Calculated properties

* Ba4GeP (space group P4/mmm, No. 123): PBEsol C33 54.88 GPa, C44 5.59 GPa, Poisson's ratio (Voigt–Reuss–Hill average) 0.338, speed of sound (longitudinal, polycrystalline) 2.924 km/s, isotropic aggregate VS 1.448 km/s, Debye temperature (elastic) 143.7 K
* YZnAsO (space group R-3m, No. 166): r2SCAN convex hull distance ΔE_hull 10 meV per atom, crystal binding energy relative to isolated atoms 4.85 eV per atom, density 5.85 g/cm^3
* MgMn3O7 (space group R-3), at 300 K: r2SCAN+U frequency below which phonons contribute 50% of κL 89 cm^-1, frequency below which phonons contribute 90% of κL 170 cm^-1
* BaSrTiS4 (space group P21/m, No. 11): r2SCAN+rVV10 C46 -6.2 GPa
* Y2CuZnSb2O2 (space group P-4m2, No. 115): PBEsol+U cell volume per atom 18.4 Å^3/atom
* KSbSiS4 (space group P21/c, No. 14): r2SCAN+rVV10 abs(CQ) for Sb 194 MHz, highest ν_NQR(Sb) 58.1 MHz, electric field gradient Vzz at Si -2.02 ×10²¹ V/m², EFG asymmetry parameter η at the Si site 0.69
* Hf4BN3 (space group Pm-3m, No. 221): Ziman's formula (on r2SCAN's electron-phonon coupling, with PBEsol's spin-orbit correction) r2SCAN phonon-limited temperature coefficient of resistivity α at 300 K with any correction for spin-orbit coupling 0.424 % per K
* BaMnP2O7(010) surface (space group P-1, No. 2), terminated by 2 O, with Mn beneath, from the bulk band edges: r2SCAN+U surface EA 1.55 eV